Calculated properties

* Fe4Rh3Pd [P4/mmm, #123]: r²SCAN Js 1.78 T, electron spin polarisation at εF -78 %
* La2YMgSiN5 [P-1, #2]: r2SCAN+rVV10 density 5.89 g/cm3, energy relative to competing phases 93 meV atom⁻¹, cohesive energy (E_coh) 5.87 eV atom⁻¹